DFT results

Calculations on Cd1 Hg1 S5 Zn3 (R3m, rhombohedral) with DFT (PBEsol) yield a unit cell volume (hexagonal axes) of 644.2 Å³ and a number of formula units Z of 3. With r2SCAN+rVV10, we obtain for Cs1 Fe1 S1 Se1 (C2/m, monoclinic) a unit cell volume (Z = 4) of 473.9 Å³ and a volume per atom of 29.62 Å³. With DFT (PBE), we obtain for Li3 Pb1 (Fm-3m, cubic) a conventional cell volume (Z = 4) of 300.8 Å³ and a volume per atom of 18.80 Å³. Calculations on Ni1 Pt1 Si1 (P4_2/mmc, tetragonal) with DFT (PBEsol) yield a volume of the unit cell of 82.99 Å³, a number of formula units Z of 2 and a volume per atom of 13.83 Å³. With SevenNet-l3i5 (machine-learned potential), we obtain for Pd2 Ru1 Sc4 Zn1 (C2/m, monoclinic) a unit cell volume of 287.0 Å³, a number of formula units Z of 2 and a volume per atom of 17.94 Å³. Calculations on C2 Ta3 Ti1 (P3m1, trigonal) with mBEEF yield a unit cell volume of 79.99 Å³ and a number of formula units Z of 1. With rVV10, we obtain for B2 YRh (Pm-3m) a volume of the conventional unit cell (2 atoms) of 41.22 Å³. Calculations on γ-CuBr with DFT-LDA yield a cell volume V (Z = 4) of 166.4 Å³. With DFT (PBE), we obtain for Cl2 Fe2 O5 Sr3 (I4/mmm, tetragonal) a conventional cell volume (Z = 2) of 383.8 Å³ and a volume per atom of 15.99 Å³. With r2SCAN+rVV10, we obtain for As3 Cd2 Cs1 Mn2 (P6_3/mmc, hexagonal) a conventional cell volume (Z = 2) of 410.6 Å³. With HSE06 hybrid DFT, we obtain for Cd3 Hf1 Na2 O6 (Fddd, orthorhombic) a unit cell volume (96 atoms) of 1215 Å³. Calculations on ordered Zn0.75Hg0.25S (P-43m, cubic) with PET-OMat-S (machine-learned potential) yield a unit cell volume (8 atoms) of 173.9 Å³. With MS2, we obtain for Hg1 Mg1 Se2 (P6_3mc, hexagonal) a cell volume of 221.2 Å³ and a number of formula units Z of 2. Calculations on Ba4Sr3MgSi4 (Pm) with HSE06 hybrid DFT yield a volume of the unit cell of 408.8 Å³ and a number of atoms in the cell of 12. Calculations on Mn1 Pt2 Ti1 (I4/mmm, tetragonal) with r2SCAN meta-GGA yield a cell volume V of 120.2 Å³, a number of formula units Z of 2 and a volume per atom of 15.02 Å³. With MACE-MPA-0 (machine-learned potential), we obtain for Al (C2/m, monoclinic) a cell volume (2 atoms) of 32.94 Å³. Calculations on ZrAgSi2 (P4/nmm) with OFR2 yield a unit-cell volume (Z = 2) of 134.0 Å³ and a volume per atom of 16.75 Å³. Calculations on Rh1 Sn1 (P6_3/mmc, hexagonal) with WC yield a volume of the conventional unit cell (4 atoms) of 76.99 Å³ and a volume per atom of 19.25 Å³. Calculations on Mo1 P2 (Cmc2_1, orthorhombic) with r2SCAN meta-GGA yield a unit cell volume (12 atoms) of 177.1 Å³. With HSE06+D3(BJ), we obtain for Pd4 S5 Se3 (P3m1, trigonal) a unit cell volume of 203.9 Å³ and a number of formula units Z of 1. With r2SCAN+rVV10, we obtain for Ba2 Bi1 (I4/mmm, tetragonal) a unit cell volume of 532.0 Å³, a number of atoms in the cell of 12 and a volume per atom of 44.33 Å³. Calculations on As1 Cl1 Cu1 Ga1 (I2_12_12_1, orthorhombic) with DFT (PBE) yield a unit cell volume (Z = 4) of 371.1 Å³ and a volume per atom of 23.20 Å³. With DFT (PBEsol), we obtain for C3 Ta2 W1 (C2/m, monoclinic) a unit cell volume of 256.7 Å³ and a number of formula units Z of 4. With HSE06 hybrid DFT, we obtain for Ag1 Pt1 Ti1 (I4mm, tetragonal) a unit cell volume (6 atoms) of 96.60 Å³ and a volume per atom of 16.10 Å³. Calculations on La4 P3 Se1 (I4/mmm, tetragonal) with LAK yield a volume of the unit cell (Z = 2) of 462.2 Å³ and a volume per atom of 28.89 Å³. With HSE06+D3, we obtain for Te2ICl (C2/m) a cell volume V of 502.2 Å³ and a number of formula units Z of 4. Calculations on Bi1 Br1 (C2/m, monoclinic) with r2SCAN+D3(BJ) yield a unit cell volume of 560.1 Å³ and a number of formula units Z of 8. With r2SCAN meta-GGA, we obtain for H1 Zr1 (Pnma, orthorhombic) a unit cell volume (Z = 4) of 104.3 Å³. With PET-OMAD-S (machine-learned potential), we obtain for Ge1 S1 Sn1 Te1 (P2/m, monoclinic) a cell volume of 198.2 Å³ and a number of atoms in the cell of 8. Calculations on N4 O1 S1 Si4 (Cm, monoclinic) with DFT (PBE) yield a cell volume V (Z = 2) of 255.6 Å³. Calculations on Al1 As3 Ga4 P2 (Cm, monoclinic) with DFT (PBEsol) yield a volume of the conventional unit cell (20 atoms) of 433.1 Å³ and a volume per atom of 21.66 Å³. With DFT (PBEsol), we obtain for ZrTiN2 (P3m1) a conventional cell volume of 126.8 Å³ and a number of atoms in the cell of 12.